r²SCAN+D3 run on CsCl-type NaF finished: ΔH_f = -2.9 eV atom⁻¹ [observed: NaF (villiaumite, Fm-3m): formation enthalpy = -576.6 kJ/mol]
r²SCAN run on orthorhombic ThSbSe (space group Immm, No. 71) finished: ΔH_f = -1.5 eV atom⁻¹
r²SCAN run on cubic PbCdLi₂ (space group Fm-3m, No. 225) finished: ΔH_f = -0.3 eV atom⁻¹
PBE run on high-temperature hexagonal CuCsCl₃ (space group P6₃/mmc, No. 194) finished: ΔH_f = -1.1 eV atom⁻¹